Calculated properties

At the WC level, Cs<sub>2</sub>Na<sub>2</sub>Mg<sub>4</sub>SbAs<sub>3</sub> in I4mm, tetragonal shows a conventional cell volume of 719.7 Å³ and a number of formula units Z of 2.

At the r²SCAN level, PdCu<sub>6</sub>Au<sub>12</sub> in R-3, rhombohedral shows a volume of the unit cell (hexagonal axes, Z = 3) of 890.3 Å³.